W3Fe [No. 225] / r2SCAN meta-GGA (remark: not the ground state) / net magnetization 0.54 μ_B/atom
Na2Ca2(CO3)3 [Amm2] / r2SCAN meta-GGA / depth of the in-gap state of the self-trapped hole 2.49 eV / self-trapped hole (STH) binding energy 0.975 eV